rhombohedral AuNiS2 (gold nickel sulfide) in R-3m, rhombohedral by r2SCAN => density of states within about 0.2 eV of the Fermi energy 0.682 states/eV per atom, Fermi velocity averaged over the Fermi surface 3.424 10⁵ m/s, Voigt–Reuss–Hill shear modulus 31.67 GPa, E_VRH 86.06 GPa, C11 128.0 GPa, C12 54.61 GPa
orthorhombic Hf2TiGeO8 in Pmmm, orthorhombic, Zr on the Ti site (Zr_{Ti}), 1 of 4 replaced by PET-OMat-S (machine-learned potential) => substitutional energy -1.14 eV
SrCaAuSb in F-43m by PBEsol => effective mass of electrons 0.13 m_e
orthorhombic DySBr in Pmmn, orthorhombic by r²SCAN+rVV10 (remark: 4f levels left out) => hull distance 0.0 meV per atom, mass per unit volume 5.26 g/cm³ [observed: density 5.24 g/cm³ (FeOCl type, X-ray density)]